Calculated properties

crystal; symmetry; case; theory; remark; result
YZnPO; R-3m, No. 166; -; HSE06; -; volume 16 Å³/atom
V6RuSi; Pm-3; -; r2SCAN; -; "mean Bader basin volume (V) 11.0 Å³; mean Bader basin volume (Ru) 20.3 Å³; mean Bader basin volume (Si) 17.9 Å³"
K2CaNpTe4; P2/m, No. 10; -; r2SCAN+rVV10; -; "hole mass (along b) 0.49 m_e; hole mass (at 8° from the normal to the bc plane) 2.0 m_e; hole mass (at 8° from c) 5.1 m_e"
Pt(111) deposited on Mn5Ge3(0001); -; -; r2SCAN+rVV10; -; "work of separation 3.65 J/m²; shortest distance across 2.43 Å; contact potential 2.01 eV"
Eu3YV4O16; C222, No. 21; -; r2SCAN; -; magnetisation 0.64 T
RbBBr3; Pnnm, No. 58; -; r2SCAN with spin–orbit coupling; -; "valence spin splitting 0.00 meV; valence spin splitting coefficient α 0.00 eV Å; conduction spin splitting 0.00 meV; conduction spin splitting coefficient α 0.00 eV Å"
La2Ni2AsP; P-6m2, No. 187; -; r2SCAN; -; "absorption of a small sphere in water (400 to 700 nm) 16 μm²/μm³; absorption of a small sphere in water (700 to 1350 nm) 6.5 μm²/μm³"
Bi2NiMnO6; C2/c, No. 15; at 300 K; r2SCAN+U; -; "lattice thermal conductivity within one 100 nm grain (a) 1.9 W/(m K); lattice thermal conductivity within one 100 nm grain (b) 2.0 W/(m K); lattice thermal conductivity within one 100 nm grain (c) 1.9 W/(m K)"
Ba3SrO4; Pm-3m, No. 221; +1.5% shear strain between [110] and [001]; PBEsol; -; "lowest optical phonon at the zone centre (negative if imaginary) -90.05 cm⁻¹; mean electronic relative permittivity 4.195; long-wavelength refractive index (mean over directions) 2.048"
MgInGaSe4; I-4; holes; HSE06 with spin–orbit coupling; -; "Seebeck coefficient at 600 K (doping 1e+18 per cm³) 694 μV/K; Seebeck coefficient at 600 K (doping 1e+19 per cm³) 496 μV/K; Seebeck coefficient at 600 K (doping 1e+20 per cm³) 301 μV/K; Seebeck coefficient at 600 K (doping 1e+21 per cm³) 132 μV/K"
1T-SiTe2; -; -; optB86b-vdW; -; energy of formation 0.1 eV/atom
Sc7Pt2Se2; Imm2, No. 44; -; r2SCAN; -; "magnetisation 0.035 T; spin polarisation at Fermi level 6 %"
Be2SnSiAs4; I-4, No. 82; -1.6% biaxial strain in the (110) plane; PBEsol; -; lowest optical phonon at the zone centre (negative if imaginary) 87.55 cm⁻¹
MgPt12B4; Im-3; -; r2SCAN; -; calculated band gap 0.0 eV
Zn3TeSe2; Cc, No. 9; conduction-band electrons; HSE06 with spin–orbit coupling; -; "highest power factor over relaxation time (300 K) 1.5 ×10¹⁰ W/(m K² s); highest power factor over relaxation time (600 K) 3.9 ×10¹⁰ W/(m K² s); highest power factor over relaxation time (900 K) 7.0 ×10¹⁰ W/(m K² s)"
Zr2AuAl; Pmmm; -; r2SCAN; -; "field gradient Vzz (Zr) -4.88 ×10²¹ V/m²; field gradient's asymmetry (Zr) 0.71; quadrupole coupling size (Zr) 20.8 MHz; highest NQR line (Zr) 5.77 MHz; field gradient Vzz (Al) -2.28 ×10²¹ V/m²; field gradient's asymmetry (Al) 0.18"
Cu4O3; I41/amd; neutral O vacancy, site 4a at 0 0.75 0.12, O-rich; r2SCAN; -; "unrelaxed formation energy 3.48 eV; change of net moment 0.0 μB"
La2CrO2Se2; P-1, No. 2; -; r2SCAN; -; distance to the next valence band of its spin 0.78 eV
Nb2O5(100) deposited on Ca3V2O8(100); -; -; r2SCAN+rVV10; -; "work of separation 1.06 J/m²; shortest distance across 1.99 Å; interface dipole 0.809 eV"
TlPuO(AsO4); C2/c, No. 15; -; HSE06; -; calculated least direct gap 2.78 eV
Sc12Fe6Zn; Im-3, No. 204; -; r2SCAN with spin–orbit coupling; -; orbital moments (spins along a, Fe) 0.037 μB
CsKNaSb; P-3m1, No. 164; -; r2SCAN+rVV10; -; "rms displacement at 298 K (Cs, c) 0.158 Å; rms displacement at 298 K (Cs, perpendicular to c) 0.175 Å; rms displacement at 298 K (K, c) 0.164 Å; rms displacement at 298 K (K, perpendicular to c) 0.177 Å; rms displacement at 298 K (Na, c) 0.209 Å; rms displacement at 298 K (Na, perpendicular to c) 0.160 Å"
CaCuV2O7; P2/c, No. 13; -; r2SCAN+U; -; energy of formation -2.4 eV/atom
Ge3SiC2; P1; at 5 GPa; HSE06; -; density of states within about 0.2 eV of the Fermi level 0.032 states/eV per atom
CsTiO6I; P312, No. 149; -1% biaxial strain in the (0001) plane; r2SCAN; -; volume 17 Å³/atom
amorphous Ge7S85Te8; -; -; r2SCAN with HSE06's shift; "a learned potential made the glass; this method failed a lab check: Tauc gap, between like materials"; calculated Tauc gap 1.981 eV
Cs3Mn2Br7; I4/mmm, No. 139; -; r2SCAN+U+rVV10 shifted to the HSE06 gap; -; "refractive index at long wavelengths 1.82; electronic permittivity 3.32; refractive index at 589 nm 1.86; birefringence at long wavelengths 0.001; birefringence at 589 nm 0.003; Abbe number 29"
AlInSe2; Cm, No. 8; -; r2SCAN; -; "lattice constant a 6.482 Å; lattice constant b 3.743 Å; lattice constant c 7.996 Å; density 5.330 g/cm³; mean distance to the nearest neighbour 2.740 Å; β of the conventional cell 105.7 °"
Y3Rh2Ga3; Cmcm; -; r2SCAN; -; "colour CIELAB (L*) 77; colour CIELAB (a*) 2; colour CIELAB (b*) 5; colour CIELAB (C*) 6"
HgPbF6; R-3; -; PBEsol+D3; -; lowest optical phonon at the zone centre (negative if imaginary) 49.64 cm⁻¹
BaAuSb; P63/mmc, No. 194; -; r2SCAN+rVV10; -; states at Fermi level with spin-orbit coupling 0.03 per eV per atom
ZnFePO5; P-1, No. 2; neutral iron-on-zinc antisite, 32-atom cell; HSE06; doubtful; calculated widest gap near the Fermi level 1.693 eV